Calculated properties

Task: estimate the r²SCAN result for rhombohedral Cs6CdF8 in No. 148.
Answer: density of states effective mass for electrons 0.52 m₀, effective density of states in the conduction band at 300 K 9.3e+18 per cm³, energy distance from the lowest conduction band to the next 1.11 eV, m_h* 26 m₀, hole DOS effective mass 21 m₀ and hole effective density of states (Nv) at 300 K 2.5e+21 per cm³

Q: What does r2SCAN+U give for tetragonal iron oxyfluoride (FeOF) in No. 84?
A: The max. phonon frequency is 753 cm^-1, the ω_LO,max at Γ is 735 cm^-1, the ⟨ω_ph⟩ is 335 cm^-1, the Debye temperature Θ_D based on the mean phonon frequency ⟨ω⟩ is 643 K, the max. phononic bandgap width is 20 cm^-1 and the E_ZPE is 62.3 meV/atom.

Task: estimate the r²SCAN result for trigonal ScAg3Zn8 in No. 156.
Answer: reflectance at 450 nm 58 %, reflectance at 550 nm 62 %, reflectance at 633 nm 65 % and reflectance at 650 nm 65 %

Task: estimate the LDA result for cubic Nb6IrSn in No. 200.
Answer: V/N 17.1 Å3/atom

Q: What does HSE06 give for tetragonal Pb6CdSe7 in No. 139 (+1% isotropic strain within the (110) plane)?
A: The computed bandgap is 1.02 eV.

Task: estimate the r2SCAN+rVV10 result for Pmn21 Ag3PSe4(110) on P21/c As2S3(010).
Answer: ideal work of separation 0.283 J/m^2, shortest interatomic distance across the interface 2.79 angstrom and interfacial dipole shift 0.278 eV

Task: estimate the r²SCAN result for the 119Sn Mössbauer spectrum of cubic IrInSn in No. 216.
Answer: Sn IS vs. CaSnO3 or SnO2 1.61 mm/s and QS(Sn) 0.00 mm/s

Task: estimate the TM result for monoclinic Si3CO8 in No. 5.
Answer: directionally averaged hole effective mass (harmonic mean) 2.087 m₀ and ΔE_mix vs. P41212 SiO2 and P41212 CO2 26.57 meV/atom